Calculated properties

r²SCAN+rVV10 gives triclinic C$_{4}$H$_{10}$N$_{4}$O$_{2}$ (P$\bar{1}$) an energy offset between the first and second valence bands of 0.16 eV.
DFT-r2SCAN predicts that monoclinic SnAg$_{4}$Pd (C2/m) has an average volume per atom of 17.7 Å^3/atom.
r²SCAN+rVV10 predicts that SiTeS (P21/c) has a first moment of the normalized silicon partial phonon density of states of 356 cm^-1, a first moment of the normalized tellurium partial phonon density of states of 99 cm^-1 and a first moment of the normalized sulfur partial phonon density of states of 249 cm^-1.
DFT-HSE06 predicts that monoclinic Sc$_{5}$Cu$_{9}$Se$_{12}$ (Pm) has a computed direct gap E$_{g}$^dir of 1.14 eV.
DFT-r2SCAN predicts that tetragonal Zn$_{5}$Au$_{2}$Co (I4/mmm) has a density of states at the Fermi energy including spin-orbit interaction of 0.23 per eV per atom.
DFT-r2SCAN gives Zr2Ir3Pt3 (Pmmm) a 450 nm reflectance of 58 %, a 550 nm reflectance of 50 %, a 633 nm reflectance of 50 % and a 650 nm reflectance of 50 %.
r²SCAN+U gives CoIrF6 (R-3) (remark: without LO-TO splitting) a maximum zone-center phonon frequency (no LO-TO splitting) of 622 cm^-1.
BEEF-vdW predicts that NaB15 (Imma) has an E$_{f}$ of -0.06 eV atom⁻¹.
DFT-r2SCAN predicts that WMo11 (Immm) has a 5d-projected local density of states at the Fermi level per eV per tungsten atom of 0.36 and a 4d-projected local density of states at the Fermi level per eV per molybdenum atom of 0.46.
r²SCAN+rVV10 gives rhombohedral Pb$_{2}$NaKCl$_{6}$ (R3) an E$_{hull}$ of 61 meV per atom, a cohesive energy (E$_{coh}$) of 3.33 eV atom⁻¹, a volumetric mass density of 3.78 g/cc and a SOC-corrected formation energy of -1.656 eV atom⁻¹.
r²SCAN with HSE06 band edges gives orthorhombic PbUO$_{8}$Se$_{2}$ (Pmc2$_{1}$) (remark: only lower bounds) a p-type pinning energy E$_{pin}$(p) − E$_{VBM}$ of 1.20 eV.
DFT-r2SCAN gives orthorhombic PtTbGe$_{2}$ (Immm) (remark: metallic, and in good metals electrons carry most of the heat) a Pugh's ductility index (B/G) of 2.06, a longitudinal elastic wave velocity (v$_{l}$) of 4.36 km/s, a shear wave velocity of 2.37 km/s, an average elastic wave velocity v$_{m}$ of 2.64 km/s, a Debye temperature of 293 K and a minimum lattice thermal conductivity of 0.70 W/mK.
Measurements on bulk HgI2 (tetragonal, P42/nmc) find a band gap of 2.15 eV. HISS gives a two-dimensional (2D) nanosheet of orange HgI$_{2}$ (I4$_{1}$/amd) (1 layer) a computed lowest direct band-gap energy E$_{dir}$ of 3.296 eV and a reciprocal of the direction-averaged inverse hole effective mass of 0.678 m₀.
DFT-r2SCAN predicts that cubic CrV (Pm$\bar{3}$m) has a shear modulus G of 67.7 GPa, an E-modulus of 174 GPa, a ν of 0.29, a volumetric mass density of 6.70 g/cc, an inverse volume compressibility of 136 GPa and a universal anisotropy index (5G_V/G$_{R}$ + K$_{V}$/K$_{R}$ − 6) of 0.75.
DFT-PBEsol predicts that tetragonal Al$_{5}$RhZr (P4/mmm) has a lowest Γ-point phonon frequency excluding acoustic modes (imaginary reported as negative) of 148.7 cm^-1, a phonon contribution to the basal-plane electrical resistivity at 300 K of 10.37 μΩ-cm, a ρ$_{c}$ (phonon-limited, 300 K) of 16.38 μΩ-cm, a λ$_{ep}$ of 0.306 and a 300 K electron mean free path of 13.39 nm.
r²SCAN+rVV10 with HSE06 band edges predicts that the rhombohedral HgIn(10$\bar{1}$4)/wurtz-stannite Cu$_{2}$CdSiS$_{4}$(010) contact (remark: this method failed a lab check: a barrier's change between two metals on one substrate) has an n-type barrier height of 0.720 eV and a p-type barrier height of 1.64 eV.
DFT-r2SCAN gives triclinic MoNa$_{2}$O$_{4}$ (P$\bar{1}$) a stabilization energy due to electron self-trapping of 1.08 eV, a depth of the electron polaron state below the conduction band minimum of 2.31 eV and a depth of the self-trapped electron level on Mo of 2.31 eV.
DFT-r2SCAN predicts that monoclinic MoSb$_{2}$Se (P2$_{1}$/c) has a Re(ε) at 633 nm of 19 and an imaginary part of the dielectric function at 633 nm of 17.
DFT-HSE06 gives Sr2Zn2AsP2 (C2/m) a computed VBM–CBM gap of 0.64 eV.
DFT-r2SCAN gives tetragonal Sn$_{3}$AgPt$_{4}$La$_{2}$ (P$\bar{4}$m2) a mean imaginary dielectric constant ε₂ due to interband transitions at wavelengths of 800 to 2500 nm of 31.
DFT-r2SCAN predicts that tetragonal ZnCoFeGe (I$\bar{4}$m2) has a Re(ε) at 633 nm of 0.34 and an imaginary part of the dielectric function at 633 nm of 22.
r²SCAN+rVV10 predicts that monoclinic NbTi$_{2}$Se$_{6}$ (C2/m) has a resistivity–mean free path product along the worst axis of 206 ×10⁻¹⁶ Ω m².
DFT-r2SCAN predicts that orthorhombic MnSb$_{2}$S$_{4}$ (Pnma) has a barycentre of the filled part of the S 3p band referenced to the valence band edge E$_{v}$ of -3.14 eV.
DFT-r2SCAN predicts that orthorhombic AcCaAsH$_{2}$ (Cmcm) has a shortest Ca–H bond length of 2.30 Å, a shortest Ac–H bond length of 2.58 Å and a shortest Ca–As bond length of 2.95 Å.